Computed values

Task: estimate the DFT-r2SCAN result for rocksalt indium(II) telluride.
Answer: photon-energy span of the optically clear window above the lowest-lying plasmon mode 0.08 eV, width of the photon-energy interval showing hyperbolic behaviour 0.00 eV, C* (CIE L*C*h) 14, color coordinate L* 74, CIELAB red–green component -11 and b* (yellowness/blueness) -9